Computed values

Crystal; Space group; Functional; Absorption of a small sphere in water (400 to 700 nm) [μm²/μm³]; Absorption of a small sphere in water (700 to 1350 nm) [μm²/μm³]
Au4InP10; R3m; r²SCAN; 5.7; 2.3